Formula; Symmetry; Theory; Remark; Result
Na3F2; #166; r2SCAN meta-GGA; -; net magnetic moment 0.00 μB per formula unit
SrZrN2; #129; r2SCAN+rVV10; -; total magnetic moment 0.00 μB/formula unit
MnGaO3; #194; WC; another spin order may be lower; net magnetic moment 4.0 μB/formula unit
Sr2TiVO6; #123; DFT (PBE); other calculations of this phase find no net moment; magnetic moment 0.95 μB/formula unit
Zr8FeCoZn2; #139; mBEEF; another spin order may be lower; total magnetic moment 1.85 μB/formula unit
MnGa2SbO8; #65; HSE06 hybrid DFT; -; magnetic moment 2.00 μB/formula unit
MnFe2(PO4)3; #6; r2SCAN+U; -; magnetic moment 0.00 μB/formula unit
LiFe4CrO8; #12; r2SCAN+U; -; magnetic moment per formula unit 3.00 μB
Sr4SnS5; #87; r2SCAN+rVV10; -; total magnetic moment 0.00 μB per formula unit
Li2TcCl6; #148; r2SCAN+rVV10; -; total magnetic moment 0.00 μB/formula unit
V2Cu5Pd; #21; DFT (PBEsol); not the ground state; total spin moment 2.90 μB per formula unit
MnBeTe2; #8; LC-ωPBE; not the ground state; total spin moment 5.0 μB/formula unit
NiFe; #221; DFT (PBEsol); -; total magnetic moment per formula unit 3.47 μB
Ti2FeRh; #225; r2SCAN meta-GGA; -; total spin moment 0.83 μB per formula unit
CrBiTe2; R-3m; HISS; -; net moment 0.00 μB/formula unit
Y2PdMn3Sn4; P-4m2; PBEsol+SOC; another spin order may be lower; total spin moment 10.89 μB per formula unit